DFT results

| Compound | Space group | Functional | m<sub>h</sub>* (15° from c) [m_e] | m<sub>h</sub>* (15° from a*) [m_e] | Hole effective mass along [010] [m_e] |
|---|---|---|---|---|---|
| CaCd<sub>2</sub>Cs<sub>2</sub>Se<sub>4</sub> | C2/m | r2SCAN+rVV10 | 0.46 | 1.8 | 3.7 |